First-principles data

WSeS in P-3m1; r²SCAN+rVV10; average vibrational frequency of the tungsten atoms: 172 1/cm; average vibrational frequency of the selenium atoms: 205 1/cm; average vibrational frequency of the sulfur atoms: 331 1/cm
Bi2MnRuO8 in Cmmm; r²SCAN+U; average vibrational frequency of the bismuth atoms: 133 1/cm; average vibrational frequency of the manganese atoms: 233 1/cm; average vibrational frequency of the ruthenium atoms: 235 1/cm; average vibrational frequency of the oxygen atoms: 376 1/cm
beta-CrHgO4; r²SCAN; average vibrational frequency of the mercury atoms: 81 1/cm; average vibrational frequency of the chromium atoms: 433 1/cm; average vibrational frequency of the oxygen atoms: 409 1/cm
Al2AuCuO4 in P-6m2; r²SCAN; average vibrational frequency of the copper atoms: 172 1/cm; average vibrational frequency of the gold atoms: 117 1/cm; average vibrational frequency of the aluminum atoms: 420 1/cm; average vibrational frequency of the oxygen atoms: 518 1/cm
phenakite-type BeLi2F4; r²SCAN; average vibrational frequency of the lithium atoms: 438 1/cm; average vibrational frequency of the beryllium atoms: 715 1/cm; average vibrational frequency of the fluorine atoms: 303 1/cm
Bi2AcK3S6 in C2/m; r²SCAN+rVV10; average vibrational frequency of the potassium atoms: 122 1/cm; average vibrational frequency of the bismuth atoms: 74 1/cm; average vibrational frequency of the actinium atoms: 83 1/cm; average vibrational frequency of the sulfur atoms: 191 1/cm
W6PCl17 in C2; r²SCAN+U+rVV10; average vibrational frequency of the tungsten atoms: 128 1/cm; average vibrational frequency of the phosphorus atoms: 352 1/cm; average vibrational frequency of the chlorine atoms: 211 1/cm
Al2Sr3Si2 in Immm; r²SCAN; average vibrational frequency of the strontium atoms: 104 1/cm; average vibrational frequency of the aluminum atoms: 245 1/cm; average vibrational frequency of the silicon atoms: 218 1/cm
Mn2Ca2O2SeS in Cm; r²SCAN; average vibrational frequency of the calcium atoms: 194 1/cm; average vibrational frequency of the manganese atoms: 178 1/cm; average vibrational frequency of the oxygen atoms: 391 1/cm; average vibrational frequency of the selenium atoms: 139 1/cm; average vibrational frequency of the sulfur atoms: 214 1/cm
NbYO4 in P2/c; r²SCAN; average vibrational frequency of the yttrium atoms: 186 1/cm; average vibrational frequency of the niobium atoms: 263 1/cm; average vibrational frequency of the oxygen atoms: 443 1/cm
Cd2TeS in I-42d; r²SCAN+rVV10; average vibrational frequency of the cadmium atoms: 97 1/cm; average vibrational frequency of the tellurium atoms: 110 1/cm; average vibrational frequency of the sulfur atoms: 243 1/cm
Cs2SnGe3O9 in P63/m; r²SCAN; average vibrational frequency of the cesium atoms: 69 1/cm; average vibrational frequency of the tin atoms: 212 1/cm; average vibrational frequency of the germanium atoms: 300 1/cm; average vibrational frequency of the oxygen atoms: 450 1/cm
SrScAsH2 in Cmcm; r²SCAN; average vibrational frequency of the strontium atoms: 120 1/cm; average vibrational frequency of the scandium atoms: 212 1/cm; average vibrational frequency of the arsenic atoms: 151 1/cm; average vibrational frequency of the hydrogen atoms: 900 1/cm
Ga2BaGeS6 in P1; r²SCAN; average vibrational frequency of the barium atoms: 53 1/cm; average vibrational frequency of the gallium atoms: 185 1/cm; average vibrational frequency of the germanium atoms: 214 1/cm; average vibrational frequency of the sulfur atoms: 249 1/cm
Co3MgBiO8 in R-3m; r²SCAN+U; average vibrational frequency of the bismuth atoms: 138 1/cm; average vibrational frequency of the magnesium atoms: 326 1/cm; average vibrational frequency of the cobalt atoms: 360 1/cm; average vibrational frequency of the oxygen atoms: 498 1/cm
Al2Ca3Ge3O12 garnet; r²SCAN; average vibrational frequency of the calcium atoms: 242 1/cm; average vibrational frequency of the aluminum atoms: 396 1/cm; average vibrational frequency of the germanium atoms: 306 1/cm; average vibrational frequency of the oxygen atoms: 485 1/cm
Sn7Ir3 in Im-3m; r²SCAN; average vibrational frequency of the iridium atoms: 121 1/cm; average vibrational frequency of the tin atoms: 133 1/cm
GaAuSe2 in Cc; r²SCAN+rVV10; average vibrational frequency of the gold atoms: 70 1/cm; average vibrational frequency of the gallium atoms: 170 1/cm; average vibrational frequency of the selenium atoms: 162 1/cm
GaCuAgF6 in C2/c; r²SCAN; average vibrational frequency of the silver atoms: 83 1/cm; average vibrational frequency of the copper atoms: 205 1/cm; average vibrational frequency of the gallium atoms: 248 1/cm; average vibrational frequency of the fluorine atoms: 297 1/cm
MoCuO4 in P-1; r²SCAN; average vibrational frequency of the copper atoms: 204 1/cm; average vibrational frequency of the molybdenum atoms: 281 1/cm; average vibrational frequency of the oxygen atoms: 454 1/cm
WTaCaO6 in P42nm; r²SCAN+U; average vibrational frequency of the calcium atoms: 239 1/cm; average vibrational frequency of the tantalum atoms: 173 1/cm; average vibrational frequency of the tungsten atoms: 184 1/cm; average vibrational frequency of the oxygen atoms: 447 1/cm
CuMgSe2O8 in P21/c; r²SCAN; average vibrational frequency of the copper atoms: 194 1/cm; average vibrational frequency of the magnesium atoms: 306 1/cm; average vibrational frequency of the selenium atoms: 342 1/cm; average vibrational frequency of the oxygen atoms: 464 1/cm
Tl6SCl4 in P4/mnc; r²SCAN+rVV10; average vibrational frequency of the thallium atoms: 46 1/cm; average vibrational frequency of the sulfur atoms: 190 1/cm; average vibrational frequency of the chlorine atoms: 108 1/cm
Ca2MnTaO6 in P21/m; r²SCAN+U; average vibrational frequency of the calcium atoms: 212 1/cm; average vibrational frequency of the manganese atoms: 265 1/cm; average vibrational frequency of the tantalum atoms: 183 1/cm; average vibrational frequency of the oxygen atoms: 419 1/cm
VCuAgO4 in I-4; r²SCAN; average vibrational frequency of the silver atoms: 82 1/cm; average vibrational frequency of the copper atoms: 183 1/cm; average vibrational frequency of the vanadium atoms: 385 1/cm; average vibrational frequency of the oxygen atoms: 415 1/cm
RhCaF6 in R-3; r²SCAN; average vibrational frequency of the calcium atoms: 210 1/cm; average vibrational frequency of the rhodium atoms: 278 1/cm; average vibrational frequency of the fluorine atoms: 286 1/cm
tetragonal CuSrO2; r²SCAN; average vibrational frequency of the strontium atoms: 151 1/cm; average vibrational frequency of the copper atoms: 211 1/cm; average vibrational frequency of the oxygen atoms: 348 1/cm
antiperovskite PdMn3N; r²SCAN; average vibrational frequency of the manganese atoms: 203 1/cm; average vibrational frequency of the palladium atoms: 116 1/cm; average vibrational frequency of the nitrogen atoms: 494 1/cm
AgY3O6 in P-1; r²SCAN; average vibrational frequency of the silver atoms: 204 1/cm; average vibrational frequency of the yttrium atoms: 188 1/cm; average vibrational frequency of the oxygen atoms: 411 1/cm
Rb2Ti(IO3)6 in R-3; r²SCAN; average vibrational frequency of the rubidium atoms: 81 1/cm; average vibrational frequency of the titanium atoms: 302 1/cm; average vibrational frequency of the iodine atoms: 191 1/cm; average vibrational frequency of the oxygen atoms: 402 1/cm
Sc2Cu2Ge4O13 in P21/m; r²SCAN; average vibrational frequency of the copper atoms: 203 1/cm; average vibrational frequency of the scandium atoms: 285 1/cm; average vibrational frequency of the germanium atoms: 301 1/cm; average vibrational frequency of the oxygen atoms: 473 1/cm
MgSeO3 in Pnma; r²SCAN; average vibrational frequency of the magnesium atoms: 283 1/cm; average vibrational frequency of the selenium atoms: 267 1/cm; average vibrational frequency of the oxygen atoms: 443 1/cm